First-principles data

- Cd3ZnO4 in Pmn21: r²SCAN shifted to the HSE06 gap long-wavelength limit of the optical refractive index n∞ 2.24, high-frequency dielectric constant 5.02, real refractive index (589 nm) 2.19, Δn (long-wavelength limit) 0.034, birefringence Δn at 589 nm 0.104, direct absorption onset at α = 1 μm⁻¹ 1.31 eV
- YMnInTe3 in Pnma: r²SCAN+rVV10 shifted to the HSE06 gap long-wavelength limit of the optical refractive index n∞ 3.12, high-frequency dielectric constant 9.75, real refractive index (589 nm) 3.93, Δn (long-wavelength limit) 0.099, birefringence Δn at 589 nm 0.286, direct absorption onset at α = 1 μm⁻¹ 1.69 eV
- AgBiO2 in P63/mmc: r²SCAN shifted to the HSE06 gap long-wavelength limit of the optical refractive index n∞ 2.39, high-frequency dielectric constant 5.69, real refractive index (589 nm) 2.55, Δn (long-wavelength limit) 0.181, birefringence Δn at 589 nm 0.261, direct absorption onset at α = 1 μm⁻¹ 3.10 eV
- Pb2SbI in R-3m: r²SCAN+rVV10 shifted to the HSE06 gap long-wavelength limit of the optical refractive index n∞ 4.66, high-frequency dielectric constant 21.7, real refractive index (589 nm) 5.36, Δn (long-wavelength limit) 0.835, birefringence Δn at 589 nm 0.365, direct absorption onset at α = 1 μm⁻¹ 0.62 eV
- Cs2GeB4S9 in C2: r²SCAN+rVV10 shifted to the HSE06 gap long-wavelength limit of the optical refractive index n∞ 2.06, high-frequency dielectric constant 4.26, real refractive index (589 nm) 2.14, Δn (long-wavelength limit) 0.102, birefringence Δn at 589 nm 0.113, Abbe number 19
- SiC2N6H12F6 in C2/m: r²SCAN+rVV10 shifted to the HSE06 gap long-wavelength limit of the optical refractive index n∞ 1.48, high-frequency dielectric constant 2.20, real refractive index (589 nm) 1.49, Δn (long-wavelength limit) 0.150, birefringence Δn at 589 nm 0.158, Abbe number 62
- Tl2UPu2S6 in C2/m: r²SCAN+rVV10 shifted to the HSE06 gap long-wavelength limit of the optical refractive index n∞ 2.55, high-frequency dielectric constant 6.51, real refractive index (589 nm) 3.36, Δn (long-wavelength limit) 0.398, birefringence Δn at 589 nm 1.560, direct absorption onset at α = 1 μm⁻¹ 2.07 eV
- Tl2Cu2MnBr6 in C2/m: r²SCAN+U+rVV10 shifted to the HSE06 gap long-wavelength limit of the optical refractive index n∞ 2.11, high-frequency dielectric constant 4.46, real refractive index (589 nm) 2.20, Δn (long-wavelength limit) 0.037, birefringence Δn at 589 nm 0.040, Abbe number 17
- Eu2AtBr3 in P63mc: r²SCAN+rVV10 shifted to the HSE06 gap long-wavelength limit of the optical refractive index n∞ 1.87, high-frequency dielectric constant 3.49, real refractive index (589 nm) 1.93, Δn (long-wavelength limit) 0.077, birefringence Δn at 589 nm 0.105, Abbe number 16
- Cs3Tl(SO4)2 in P-3m1: r²SCAN shifted to the HSE06 gap with spin–orbit coupling long-wavelength limit of the optical refractive index n∞ 1.66, high-frequency dielectric constant 2.76, real refractive index (589 nm) 1.68, Δn (long-wavelength limit) 0.007, birefringence Δn at 589 nm 0.008, Abbe number 50
- C3H2N6O2 in P212121: r²SCAN+rVV10 shifted to the HSE06 gap long-wavelength limit of the optical refractive index n∞ 1.72, high-frequency dielectric constant 2.97, real refractive index (589 nm) 1.76, Δn (long-wavelength limit) 0.236, birefringence Δn at 589 nm 0.252, Abbe number 32
- CuGaF5 in Immm: r²SCAN shifted to the HSE06 gap long-wavelength limit of the optical refractive index n∞ 1.46, high-frequency dielectric constant 2.12, real refractive index (589 nm) 1.47, Δn (long-wavelength limit) 0.039, birefringence Δn at 589 nm 0.042, Abbe number 73
- Zn3Fe4Mo6O24 in P-1: r²SCAN+U shifted to the HSE06 gap long-wavelength limit of the optical refractive index n∞ 2.16, high-frequency dielectric constant 4.67, real refractive index (589 nm) 2.44, Δn (long-wavelength limit) 0.084, birefringence Δn at 589 nm 0.220, direct absorption onset at α = 1 μm⁻¹ 1.93 eV
- Ra2GdAg5S6 in C2/m: r²SCAN shifted to the HSE06 gap long-wavelength limit of the optical refractive index n∞ 2.50, high-frequency dielectric constant 6.23, real refractive index (589 nm) 2.69, Δn (long-wavelength limit) 0.077, birefringence Δn at 589 nm 0.081, direct absorption onset at α = 1 μm⁻¹ 2.55 eV
- CaZn7O8 in P3m1: r²SCAN shifted to the HSE06 gap long-wavelength limit of the optical refractive index n∞ 1.92, high-frequency dielectric constant 3.67, real refractive index (589 nm) 1.99, Δn (long-wavelength limit) 0.007, birefringence Δn at 589 nm 0.009, Abbe number 11
- C14H15ClO2 in P21: r²SCAN+rVV10 shifted to the HSE06 gap long-wavelength limit of the optical refractive index n∞ 1.71, high-frequency dielectric constant 2.91, real refractive index (589 nm) 1.73, Δn (long-wavelength limit) 0.192, birefringence Δn at 589 nm 0.213, Abbe number 34